Computed values

| Crystal | Symmetry | Functional | Field gradient Vzz (La) [×10²¹ V/m²] | Field gradient's asymmetry (La) | Quadrupole coupling size (La) [MHz] | Highest NQR line (La) [MHz] | Field gradient Vzz (Fe) [×10²¹ V/m²] | Field gradient's asymmetry (Fe) |
|---|---|---|---|---|---|---|---|---|
| LaFeNiSi2 | I-4m2 | DFT-r2SCAN | -5.21 | 0.18 | 26.0 | 5.55 | 1.20 | 0.12 |